Simulation summary

r²SCAN+U gives ZnCoPdO4 (Imma) a mean on-site force constant Φii of Zn of 148 N/m, a mean on-site force constant Φii of Co of 203 N/m, a mean on-site force constant Φii of Pd of 584 N/m and a mean on-site force constant Φii of O of 213 N/m.

r²SCAN+rVV10 predicts that Ba2MgSb2 (Ibam) has a mean on-site force constant Φii of Ba of 50 N/m, a mean on-site force constant Φii of Mg of 77 N/m and a mean on-site force constant Φii of Sb of 71 N/m.

r2SCAN predicts that Ag2CdSiS4 (Pmn21) has a mean on-site force constant Φii of Ag of 46 N/m, a mean on-site force constant Φii of Cd of 86 N/m, a mean on-site force constant Φii of Si of 286 N/m and a mean on-site force constant Φii of S of 150 N/m.

r2SCAN predicts that BaMgP2O7 (P21/c) has a mean on-site force constant Φii of Ba of 100 N/m, a mean on-site force constant Φii of Mg of 162 N/m, a mean on-site force constant Φii of P of 1038 N/m and a mean on-site force constant Φii of O of 358 N/m.

r2SCAN predicts that BaPtSn3 (I4mm) has a mean on-site force constant Φii of Ba of 57 N/m, a mean on-site force constant Φii of Pt of 125 N/m and a mean on-site force constant Φii of Sn of 100 N/m.

r²SCAN+U gives kieserite-type CoSO4·H2O a mean on-site force constant Φii of Co of 183 N/m, a mean on-site force constant Φii of H of 253 N/m, a mean on-site force constant Φii of S of 1223 N/m and a mean on-site force constant Φii of O of 407 N/m.

r²SCAN+rVV10 predicts that Gd(NO3)(OH)2 (P21) has a mean on-site force constant Φii of Gd of 232 N/m, a mean on-site force constant Φii of N of 954 N/m, a mean on-site force constant Φii of H of 277 N/m and a mean on-site force constant Φii of O of 385 N/m.

r²SCAN+U predicts that CaMg14CoO16 (P4/mmm) has a mean on-site force constant Φii of Ca of 296 N/m, a mean on-site force constant Φii of Mg of 178 N/m, a mean on-site force constant Φii of Co of 194 N/m and a mean on-site force constant Φii of O of 189 N/m.

r2SCAN gives Y3HfN4 (Cmmm) a mean on-site force constant Φii of Y of 224 N/m, a mean on-site force constant Φii of Hf of 208 N/m and a mean on-site force constant Φii of N of 164 N/m.

r2SCAN predicts that θ-TaN (P-6m2) has a mean on-site force constant Φii of Ta of 488 N/m and a mean on-site force constant Φii of N of 260 N/m.

r²SCAN+rVV10 predicts that Sr2CaS3 (P-3m1) has a mean on-site force constant Φii of Sr of 93 N/m, a mean on-site force constant Φii of Ca of 80 N/m and a mean on-site force constant Φii of S of 86 N/m.

r2SCAN gives Zr5CSb3 (P63/mcm) a mean on-site force constant Φii of Zr of 156 N/m, a mean on-site force constant Φii of C of 146 N/m and a mean on-site force constant Φii of Sb of 157 N/m.

r²SCAN+rVV10 predicts that CoGeTe3 (R-3) has a mean on-site force constant Φii of Co of 167 N/m, a mean on-site force constant Φii of Ge of 179 N/m and a mean on-site force constant Φii of Te of 121 N/m.

r2SCAN gives InPS4 (I-4) a mean on-site force constant Φii of In of 149 N/m, a mean on-site force constant Φii of P of 370 N/m and a mean on-site force constant Φii of S of 156 N/m.

r²SCAN+rVV10 gives Ag2HgSnSe2S2 (Fmm2) a mean on-site force constant Φii of Ag of 51 N/m, a mean on-site force constant Φii of Hg of 61 N/m, a mean on-site force constant Φii of Sn of 193 N/m, a mean on-site force constant Φii of Se of 114 N/m and a mean on-site force constant Φii of S of 121 N/m.

r²SCAN+rVV10 predicts that Pt(SO4)2 (C2/m) has a mean on-site force constant Φii of Pt of 698 N/m, a mean on-site force constant Φii of S of 1133 N/m and a mean on-site force constant Φii of O of 371 N/m.

r2SCAN predicts that SrNiSn3 (I4mm) has a mean on-site force constant Φii of Sr of 51 N/m, a mean on-site force constant Φii of Ni of 112 N/m and a mean on-site force constant Φii of Sn of 94 N/m.

r2SCAN predicts that HgF2 (Fm-3m) has a mean on-site force constant Φii of Hg of 121 N/m and a mean on-site force constant Φii of F of 69 N/m.

r2SCAN gives LiGeTaO5 (P21/c) a mean on-site force constant Φii of Li of 58 N/m, a mean on-site force constant Φii of Ge of 590 N/m, a mean on-site force constant Φii of Ta of 530 N/m and a mean on-site force constant Φii of O of 267 N/m.

r²SCAN+U predicts that K2Mn(SO4)2·2H2O (P-1) has a mean on-site force constant Φii of K of 41 N/m, a mean on-site force constant Φii of Mn of 141 N/m, a mean on-site force constant Φii of H of 264 N/m, a mean on-site force constant Φii of S of 1227 N/m and a mean on-site force constant Φii of O of 392 N/m.

r2SCAN gives RbSr4(BO3)3 (Ama2) a mean on-site force constant Φii of Rb of 54 N/m, a mean on-site force constant Φii of Sr of 132 N/m, a mean on-site force constant Φii of B of 598 N/m and a mean on-site force constant Φii of O of 280 N/m.

r2SCAN predicts that SrCaAg2P2 (P-3m1) has a mean on-site force constant Φii of Sr of 68 N/m, a mean on-site force constant Φii of Ca of 62 N/m, a mean on-site force constant Φii of Ag of 79 N/m and a mean on-site force constant Φii of P of 101 N/m.

r²SCAN+U predicts that Ba2Ti6O13 (C2/m) has a mean on-site force constant Φii of Ba of 87 N/m, a mean on-site force constant Φii of Ti of 333 N/m and a mean on-site force constant Φii of O of 190 N/m.

r²SCAN+U gives ZnMnTi2O6 (R3) a mean on-site force constant Φii of Zn of 123 N/m, a mean on-site force constant Φii of Mn of 145 N/m, a mean on-site force constant Φii of Ti of 368 N/m and a mean on-site force constant Φii of O of 201 N/m.

r2SCAN predicts that sodalite-type Li4Be3(PO4)3Br has a mean on-site force constant Φii of Li of 62 N/m, a mean on-site force constant Φii of Be of 268 N/m, a mean on-site force constant Φii of P of 1073 N/m, a mean on-site force constant Φii of O of 388 N/m and a mean on-site force constant Φii of Br of 44 N/m.

r²SCAN+rVV10 gives Ba4In2Se2S5 (P4/mbm) a mean on-site force constant Φii of Ba of 69 N/m, a mean on-site force constant Φii of In of 163 N/m, a mean on-site force constant Φii of Se of 89 N/m and a mean on-site force constant Φii of S of 94 N/m.

r²SCAN+rVV10 predicts that Cd2TeSe (P-4m2) has a mean on-site force constant Φii of Cd of 81 N/m, a mean on-site force constant Φii of Te of 113 N/m and a mean on-site force constant Φii of Se of 108 N/m.

r²SCAN+U predicts that BaCo4InO7 (P1) has a mean on-site force constant Φii of Ba of 68 N/m, a mean on-site force constant Φii of Co of 226 N/m, a mean on-site force constant Φii of In of 241 N/m and a mean on-site force constant Φii of O of 181 N/m.

r2SCAN predicts that Dy3ReO7 (C2221) has a mean on-site force constant Φii of Dy of 227 N/m, a mean on-site force constant Φii of Re of 579 N/m and a mean on-site force constant Φii of O of 202 N/m.

r²SCAN+rVV10 predicts that NbSe2Br2 (C2/m) has a mean on-site force constant Φii of Nb of 296 N/m, a mean on-site force constant Φii of Se of 170 N/m and a mean on-site force constant Φii of Br of 82 N/m.

r2SCAN gives CeSiO4 (I41/amd) a mean on-site force constant Φii of Ce of 280 N/m, a mean on-site force constant Φii of Si of 671 N/m and a mean on-site force constant Φii of O of 258 N/m.

r2SCAN predicts that LiCaAlF6 (LiCAF) has a mean on-site force constant Φii of Li of 63 N/m, a mean on-site force constant Φii of Ca of 146 N/m, a mean on-site force constant Φii of Al of 406 N/m and a mean on-site force constant Φii of F of 137 N/m.